We ran r2SCANh on tetragonal Cu$_{16}$ZnGa$_{6}$TiB$_{8}$S$_{32}$ [P-4, no. 81] and found that its net magnetic moment μ is 0.00 μB/atom.

We ran r2SCAN on cubic intermetallic FrAu [Fm-3m, no. 225] and found that its net magnetic moment μ is 0.00 μB/atom.